First-principles data

## MgNiGe2O6 in C2/c
r2SCAN+U results
theoretical density: 4.98 g cm⁻³
energy above the convex hull of competing phases: 13 meV per atom